DFT results

| crystal | space group | theory | remark | result |
|---|---|---|---|---|
| Ga₃AgEu | I4mm | PBEsol+SOC | not the ground state | net moment per formula unit 6.78 μB |
| SnGaCr₄N₂ | P-6m2 | r2SCAN | - | magnetic moment 0.00 μB per formula unit |
| HFeSe₂ | P-1 | r2SCAN | - | magnetic moment 0.00 μB per formula unit |
| MnCO₃ | Pnma | r2SCAN+U | - | total spin moment per formula unit 0.00 μB |